Computed values

According to r²SCAN+rVV10, VBSeS3 in C2/m has a ΔEf of -0.65 eV per atom.
At the r2SCAN level, CuNb2O6 in P-1 (temp. 300 K) shows a lattice thermal conductivity along the a axis of 9.5 W m⁻¹ K⁻¹, a lattice thermal conductivity along the b axis of 9.2 W m⁻¹ K⁻¹ and a lattice part of the thermal conductivity along c of 6.5 W m⁻¹ K⁻¹.
At the r²SCAN shifted to the HSE06 gap level, K2Au(IO3)5 in Cmc21 shows a long-wavelength index of refraction of 2.00, an ion-clamped dielectric constant of 3.99, an index of refraction at 589 nm of 2.07, a long-wavelength birefringence of 0.217, a birefringence at 589 nm of 0.255 and an Abbe coefficient of 17.
According to r2SCAN, Sr2Pt4InGe3 in P-4m2 has a density of electronic states at εF of 0.51 per eV per atom.
At the r²SCAN with spin–orbit coupling level, electrons as charge carriers in triclinic Ag2Mo2O7 shows a thermopower S with 1e+18 carriers/cm³ at 300 K of -664 uV/K, a thermopower S with 1e+19 carriers/cm³ at 300 K of -466 uV/K, a thermopower S with 1e+20 carriers/cm³ at 300 K of -270 uV/K and a thermopower S with 1e+21 carriers/cm³ at 300 K of -99 uV/K.
At the r2SCAN level, NaGaO2 in Pna21 shows a one-dimensional rms displacement of Na atoms at 0 K of 0.064 Å, a one-dimensional rms displacement of Ga atoms at 0 K of 0.038 Å and a one-dimensional rms displacement of O atoms at 0 K of 0.059 Å.
According to r²SCAN+rVV10, AgCuS(010) on a RuS2(100) substrate has a work of separation W_sep of 1.07 J/m^2, a shortest nearest-neighbour distance across the interface of 2.18 Å and an interface dipole of 0.95 eV.
According to r2SCAN, HfZrRh in I4mm has a N_5d(EF) of Hf in states/(eV·Hf atom) of 0.56, a N_4d(EF) of Zr in states/(eV·Zr atom) of 0.60 and a N_4d(EF) of Rh in states/(eV·Rh atom) of 0.57.
According to r²SCAN+rVV10, an ordered Ga0.875Al0.125Sb(100) slab in F-43m (terminated by a half layer of Ga over 4 Sb) has an empty surface state depth below EC of 0.20 eV and an isotropic part of the surface stress tensor (positive for tension) of 0.2 N/m.
At the r2SCAN level, a Si interstitial defect in monoclinic wolframite ScNbO4 shows an Eb of one added Si atom of -2.69 eV, an excess volume of the cell with one added Si atom over the pristine cell of 14.0 Å3 and a M_tot(host cell + one Si atom) − M_tot(host cell) of 2 μB.
According to EAM (force field), Fe7Pd in Pmmm has a B0 of 174 GPa.
According to r2SCAN, CuIn2PSe2 in I-4m2 has a λ (r2SCAN, 0.1 holes/atom) of 0.24, a logarithmic average phonon frequency ω_log at 0.1 holes per atom in r2SCAN of 9.3 meV, a Tc (anisotropic, r2SCAN, 0.1 holes/atom) of 0.0 K and a superconducting Tc at 0.1 holes/atom (r2SCAN) of 0.0 K.
At the r²SCAN, against HSE06's band edges level, a H interstitial defect in ScAlO3 perovskite in Pnma shows a defect donor level below the conduction band edge of 1.84 eV, an EA − EV of 4.73 eV, a trap depth of the deepest defect level, relative to the nearest band edge of 1.84 eV and a formation energy of interstitial H⁺ with the Fermi level at the valence band maximum (H2 gas reference) of -1.36 eV.
At the r2SCAN level, YNiSb2 in P4/nmm shows a L* value of 73, a CIE a* of 2, a CIELAB b* (+ yellow, − blue) of -8 and a CIELAB chroma of 8.
At the r2SCAN level, ScTi2Al5 in I4/mmm shows an ε2 at 0.5 eV excluding the intraband (Drude) term of 45, an ε2 at 0.75 eV excluding the intraband (Drude) term of 33, an ε2 at 1 eV excluding the intraband (Drude) term of 42, an ε2 at 1.25 eV excluding the intraband (Drude) term of 38, an ε2 at 1.5 eV excluding the intraband (Drude) term of 35 and an ε2 at 2 eV excluding the intraband (Drude) term of 22.
At the HSE06 with spin–orbit coupling level, electrons as charge carriers in KSn(SO4)F in P-1 shows a peak τ-scaled power factor σS²/τ at 300 K of 18 ×10¹⁰ W/(m K² s), a peak τ-scaled power factor σS²/τ at 600 K of 34 ×10¹⁰ W/(m K² s) and a peak τ-scaled power factor σS²/τ at 900 K of 44 ×10¹⁰ W/(m K² s).
At the r2SCAN level, HfTa4Mo5 in P4/mmm shows a stiffness coefficient c11 of 338 GPa, a stiffness coefficient c12 of 167 GPa, a stiffness coefficient c13 of 158 GPa, a stiffness coefficient c33 of 334 GPa, a stiffness coefficient c44 of 48.2 GPa and a stiffness coefficient c66 of 46.6 GPa.
According to PBEsol+D3(BJ), NaAgTe in Cmme (remark: doubtful: it includes the strain energy of another functional's geometry) has a ΔEf of -0.26 eV per atom.
At the r2SCAN level, Sc replacing Ti (site 2 of 2) in Sr2Ti3O8 in C2/m (1 out of 6) shows a total magnetic moment per cell of 1 μB and a maximum atom-resolved spin moment of 0.203 μB.
According to HSE06 with spin–orbit coupling, hole-type charge carriers in AlTe in P6_3/mmc has a thermopower S with 1e+18 carriers/cm³ at 600 K of 504 uV/K, a thermopower S with 1e+19 carriers/cm³ at 600 K of 308 uV/K and a thermopower S with 1e+20 carriers/cm³ at 600 K of 130 uV/K.
At the r2SCAN level, DyMn4Al8 in I4/mmm (remark: With all its spins parallel, the crystal lies 23 meV per spin above this order in r2SCAN, which is far less than in the model. So its spins don't follow the model, and none of these values can be relied on) shows an average manganese spin moment with its induced spin polarisation included of 2.53 μB.
At the r2SCAN level, Rb2GaPu3O12 in C2/m shows a hull distance of 91 meV per atom, a cohesive energy per atom of 5.08 eV per atom, a density of 6.35 g cm⁻³ and a ΔEf with SOC of -2.493 eV per atom.
According to r²SCAN+rVV10, NdSBr in P2_1/c has a sulfur electric field gradient (Vzz) of -1.26 ×10²¹ V/m², a η of the EFG at S of 0.85, a magnitude of CQ(S) of 2.12 MHz, a maximum sulfur nuclear quadrupole resonance (NQR) frequency of 1.18 MHz, a bromine electric field gradient (Vzz) of -10.4 ×10²¹ V/m² and a η of the EFG at Br of 0.81.
At the r²SCAN with HSE06 band edges level, Se replacing O in monoclinic HfO2 (on the 4e position, fractional coordinates 0.43, 0.17, 0.66) (remark: further charges may be stable) shows a no-phonon line energy for electron trapping by the defect in charge state +2 of 3.31 eV, a reorganization energy for electron capture by the q = +2 defect of 2.24 eV, a PL peak position for radiative electron capture by the +2 charge state of 1.06 eV and a free-to-bound emission linewidth at 300 K (electron capture in charge state +2) of 0.90 eV.